1. monoclinic PdCu3K2F12 (C2, monoclinic): r²SCAN+U field gradient Vzz (K) -0.44 ×10²¹ V/m², field gradient's asymmetry (K) 0.82, quadrupole coupling size (K) 0.642 MHz, highest NQR line (K) 0.355 MHz
2. monoclinic NbIn2O5 (Cc, monoclinic): r2SCAN volume 14 Å³/atom
3. Ir2B3 (P63/mmc): r2SCAN volume 10 Å³/atom
4. junction between In0.5Ga0.5P0.125Sb0.875 and CdSSe (Se fraction 0.3125) (substrate: InAs(110)): HSE06 + spin-orbit coupling (remark: this method failed a lab check: barrier for electrons) electron barrier from the first layer into the second -0.487 eV